- CsDyS4 (space group P4/nbm), S vacancy, in the growth that favours it most: r2SCAN+rVV10 with HSE06 band edges formation energy with Fermi level at valence band top (charge 0) 1.23 eV, formation energy with Fermi level at valence band top (charge -1) 2.77 eV, formation energy with Fermi level at valence band top (charge -2) 4.35 eV
- Hf2N2S (space group Immm), interstitial H, in the growth that favours it most: r2SCAN with HSE06 band edges formation energy with Fermi level at valence band top (charge +1) -0.38 eV, formation energy with Fermi level at valence band top (charge -1) 3.67 eV
- wurtzite BeO (space group P63mc, no. 186), F_O defect, in the growth that favours it most: r2SCAN with HSE06 band edges (remark: further charges may be stable) formation energy with Fermi level at valence band top (charge +1) -4.09 eV, formation energy with Fermi level at valence band top (charge 0) 4.29 eV, formation energy with Fermi level at valence band top (charge -1) 11.85 eV
- tetragonal AcSF (space group P4/nmm, no. 129), O_F defect, in the growth that favours it most: r2SCAN with HSE06 band edges formation energy with Fermi level at valence band top (charge -1) 1.53 eV